First-principles data

1. NdIrAuSi3 in #187: MACE-MPA-0 (machine-learned potential) conventional cell volume 106.0 Å³, number of atoms in the cell 6, volume per atom 17.67 Å³
2. Fe4Co5 in #139: r2SCAN unit cell volume (18 atoms) 204.1 Å³
3. Nd11Ni4In9 in #65: r2SCAN conventional cell volume 1235 Å³, number of formula units Z 2
4. B2AsP in #8: HSE06 unit cell volume 200.6 Å³, number of formula units Z 4
5. ZrNb in Pm-3m: r2SCAN unit cell volume 41.48 Å³, number of formula units Z 1
6. Mg3HgO4 in #187: r2SCAN unit cell volume 103.7 Å³, number of formula units Z 1, volume per atom 12.97 Å³
7. K2HgSiS4 in #121: PET-OMat-S (machine-learned potential) cell volume 465.7 Å³, number of formula units Z 2
8. In2Ga2Te3S in #42: PBEsol unit cell volume 866.4 Å³, number of formula units Z 4
9. CsAg2TlSe2 in #164: TPSSh unit cell volume (6 atoms) 175.5 Å³
10. antimony selenoiodide in #62: r2SCAN unit cell volume (12 atoms) 408.6 Å³, volume per atom 34.05 Å³
11. TiSiC2 in #115: LDA unit-cell volume (4 atoms) 45.60 Å³
12. ErPdAsP in #129: PBEsol+U (remark: doubtful: the run may have ended in a false, metastable or unconverged electronic or spin state) unit cell volume (8 atoms) 148.6 Å³, volume per atom 18.58 Å³